Calculations on Al2Ag2TeSe3 (space group C2, monoclinic) with r2SCAN+rVV10 yield a mean phonon frequency (Ag) of 74 cm-1, a mean phonon frequency (Al) of 303 cm-1, a mean phonon frequency (Te) of 114 cm-1 and a mean phonon frequency (Se) of 150 cm-1.